Simulation summary

At the r2SCAN meta-GGA level, SrCa2PbTe4 (#10) shows a mean bond length at the Te site for 6-fold coordination of 3.256 Å.